compound, space group, functional, remark, result
cubic Sr2ZrPdO6, Fm-3m, PBEsol, -, unit cell volume (Z = 4) 513.2 Å³
hexagonal SbTeCl9, P63, r2SCAN+D4, -, cell volume V (Z = 2) 641.5 Å³
tetragonal FeCoPt2, I4/mmm, r²SCAN, -, unit-cell volume (8 atoms) 109.3 Å³; volume per atom 13.66 Å³
orthorhombic Pd2CdAl3, Fmm2, PBEsol, -, cell volume (24 atoms) 401.5 Å³
orthorhombic YScNiCu, Amm2, r²SCAN, -, cell volume V 150.8 Å³; number of atoms in the cell 8
rhombohedral LaOF, R-3m, HSE06, -, cell volume (hexagonal axes) 286.2 Å³; number of formula units Z 6
tetragonal TiSi4C5, I-4, GFN1-xTB (tight binding), -, volume of the conventional unit cell (Z = 2) 226.7 Å³
trigonal GaAl3As3Sb, P3m1, B1WC, -, cell volume V 191.9 Å³; number of formula units Z 1; volume per atom 23.99 Å³
In3Sn2, Fmmm, SevenNet-0 (machine-learned potential), doubtful: it relaxed to a cell whose proportions differ from the given one's by over 8%, unit cell volume (20 atoms) 550.9 Å³
Na3SrTa4O12, Im-3, r²SCAN, -, unit cell volume (40 atoms) 483.2 Å³
monoclinic K2Li3I5, C2/m, MACE-MPA-0+D3(BJ) (machine-learned potential), -, unit cell volume 662.2 Å³; number of formula units Z 2
KBaTeF, P4/nmm, r²SCAN, -, volume of the unit cell (Z = 2) 247.7 Å³
tetragonal Ca8CdPd3, P422, HSE06, -, unit cell volume 355.9 Å³; number of atoms in the cell 12
tetragonal HgPbSe2, P-4m2, r²SCAN, -, cell volume (Z = 1) 138.1 Å³
orthorhombic Ni3Pt5O12, Immm, r2SCAN+U, -, conventional cell volume 435.2 Å³; number of atoms in the cell 40
triclinic Zn2Sn2AsP2Sb, P1, PBEsol, -, unit cell volume 199.6 Å³; number of formula units Z 1